## triclinic strontium calcium antimonide SrCaSb₄ [P-1, #2], (001) in-plane biaxial strain of +1%
PET-OMat-S (machine-learned potential) results
V/N: 31 A^3/atom